With r2SCAN meta-GGA, we obtain for La3Ni2Ru2P4 in P-3m1 a Ni–P nearest-neighbor distance of 2.29 Å, a Ru–P nearest-neighbor distance of 2.33 Å and a La–P nearest-neighbor distance of 3.05 Å.
With PBEsol with the coupling to phonons, we obtain for Pd7AuAs2 in I4/mmm an electronic specific heat coefficient γ of 14.01 mJ/(mol K²).